According to PBE+U, tetragonal Al16Ni3Gd4 [P4/mmm] has a net moment per formula unit of 0.00 μB. At the r²SCAN+U+rVV10 level, monoclinic NbMnBr4Cl2 [C2] (remark: the magnetic order is undecided) shows a total magnetic moment of 4.0 μB per formula unit. At the DFT (r2SCAN) level, orthorhombic Rh2Sc3Ge3 [Cmcm] shows a total magnetic moment per formula unit of 0.00 μB. According to DFT (r2SCAN), orthorhombic MnRb2As2 [Ibam] (remark: the magnetic order is undecided) has a magnetic moment per formula unit of 3.0 μB.